Calculated properties

With r²SCAN+rVV10 shifted to the HSE06 gap, we obtain for Cs₃BaSr₂Cl₉ (space group P-3m1) a RI (long-wavelength limit) of 1.59, an ε_inf of 2.54, an index of refraction n for 589 nm light of 1.61, a double refraction at long wavelengths of 0.007, a refractive-index anisotropy at 589 nm of 0.008 and an Abbe number of 46.

Calculations on Ba2SnTe2Se2 (space group P21/m) with r²SCAN+rVV10 shifted to the HSE06 gap yield a RI (long-wavelength limit) of 2.58, an ε_inf of 6.64, an index of refraction n for 589 nm light of 2.94, a double refraction at long wavelengths of 0.214, a refractive-index anisotropy at 589 nm of 0.590 and a photon energy at which the direct absorption coefficient reaches 1 μm⁻¹ of 1.74 eV.

Calculations on MgZrRhIn (space group F-43m) with r²SCAN shifted to the HSE06 gap yield a RI (long-wavelength limit) of 4.51, an ε_inf of 20.3, an index of refraction n for 589 nm light of 5.84, a photon energy at which the direct absorption coefficient reaches 1 μm⁻¹ of 1.57 eV, a calculated absorption onset energy minus bandgap of 0.85 eV and a photon energy at which the direct absorption coefficient reaches 10 μm⁻¹ of 1.63 eV.

Calculations on BaSnS2 (space group P21/m) with r²SCAN+rVV10 shifted to the HSE06 gap yield a RI (long-wavelength limit) of 2.79, an ε_inf of 7.76, an index of refraction n for 589 nm light of 2.94, a double refraction at long wavelengths of 0.221, a refractive-index anisotropy at 589 nm of 0.555 and a photon energy at which the direct absorption coefficient reaches 1 μm⁻¹ of 1.38 eV.

Calculations on Cs₂U₃RuO₁₂ (space group R-3m) with r²SCAN shifted to the HSE06 gap yield a RI (long-wavelength limit) of 2.17, an ε_inf of 4.71, an index of refraction n for 589 nm light of 2.34, a double refraction at long wavelengths of 0.111, a refractive-index anisotropy at 589 nm of 0.157 and a photon energy at which the direct absorption coefficient reaches 1 μm⁻¹ of 2.10 eV.

Calculations on YMnFeO₅ (space group Pbam) with r²SCAN+U shifted to the HSE06 gap yield a RI (long-wavelength limit) of 2.26, an ε_inf of 5.10, an index of refraction n for 589 nm light of 2.37, a double refraction at long wavelengths of 0.163, a refractive-index anisotropy at 589 nm of 0.207 and a photon energy at which the direct absorption coefficient reaches 1 μm⁻¹ of 3.43 eV.

Calculations on LaSb₅O₁₂ (space group R-3m) with r²SCAN shifted to the HSE06 gap yield a RI (long-wavelength limit) of 1.98, an ε_inf of 3.93, an index of refraction n for 589 nm light of 2.03, a double refraction at long wavelengths of 0.001, a refractive-index anisotropy at 589 nm of 0.002 and an Abbe number of 30.

Calculations on GdSF (space group P4/nmm) with r²SCAN shifted to the HSE06 gap yield a RI (long-wavelength limit) of 2.35, an ε_inf of 5.53, an index of refraction n for 589 nm light of 2.47, a double refraction at long wavelengths of 0.181, a refractive-index anisotropy at 589 nm of 0.238 and a photon energy at which the direct absorption coefficient reaches 1 μm⁻¹ of 2.73 eV.